ZnN₂H₄Te (No. 4) / OFR2 / calculated widest gap near the Fermi level 2.317 eV / calculated gap between filled and empty levels 2.317 eV